1. orthorhombic CaSc2S4 (No. 62), Ca(Sc), 4c lattice site at (0.06, 0.25, 0.39) in reduced coordinates: r2SCAN with HSE06 band edges (remark: further charges may be stable) (1-/0) charge transition level above the VBM 0.11 eV, (1-/0) charge transition level below the CBM 2.16 eV
2. tetragonal CaZr2Ir2 (No. 139): r2SCAN magnetic moment 0.00 μB/atom
3. cubic CaAlF6 (No. 225), +0.75% uniaxial deformation along [111]: r2SCAN (remark: without LO-TO splitting) maximum zone-center phonon frequency (no LO-TO splitting) 599 cm⁻¹
4. orthorhombic CsTmZnTe3 (No. 63), Zn(Tm), optimal growth conditions for forming the defect: r2SCAN+rVV10 with HSE06 band edges (remark: further charges may be stable) defect formation energy at the valence band maximum (q = +1) 1.32 eV, defect formation energy at the valence band maximum (q = 0) 1.07 eV, defect formation energy at the valence band maximum (q = -1) 1.53 eV